Q: What does r²SCAN give for Ba2SbCl (R-3m)?
A: The magnetization M is 0.00 μB per atom.

Task: estimate the optB86b-vdW result for Ca2LaP2 (P-3m1).
Answer: magnetization M 0.00 μB per atom

Q: What does r2SCAN+rVV10 give for SrPb3GeSe5 (Cm)?
A: The magnetization M is 0.00 μB per atom.

Task: estimate the r2SCAN+rVV10 result for Sb3O4Cl (P2/c).
Answer: magnetization M 0.00 μB per atom

Task: estimate the r²SCAN result for CoFeN (P4mm) (remark: the magnetic order is undecided).
Answer: magnetization M 0.00 μB per atom

Task: estimate the r2SCAN+rVV10 result for NaMgF3 (Pm-3m).
Answer: magnetization M 0.00 μB per atom

Task: estimate the r²SCAN result for Hf2N (P-3m1).
Answer: magnetization M 0.00 μB per atom

Q: What does r²SCAN give for Ba4Co6MoO16 (Fmm2)?
A: The magnetization M is 0.00 μB per atom.

Task: estimate the r²SCAN result for Mg3IrH4 (C2/m).
Answer: magnetization M 0.00 μB per atom

Q: What does r2SCAN+rVV10 give for AlGeSe (P-3m1)?
A: The magnetization M is 0.00 μB per atom.

Task: estimate the r2SCAN+rVV10 result for Tl2Mo2O7 (C2/c).
Answer: magnetization M 0.00 μB per atom

Q: What does r2SCAN+rVV10 give for TiTa2C2 (R-3m)?
A: The magnetization M is 0.00 μB per atom.

Task: estimate the r²SCAN result for RbAu (P212121).
Answer: magnetization M 0.00 μB per atom

Task: estimate the r²SCAN result for Sr2C2S (C2/m).
Answer: magnetization M 0.00 μB per atom

Task: estimate the r²SCAN result for KSnBr2F (P21).
Answer: magnetization M 0.00 μB per atom

Q: What does r2SCAN+rVV10 give for tetragonal rubidium hexabromotellurate(IV) (I4/m)?
A: The magnetization M is 0.00 μB per atom.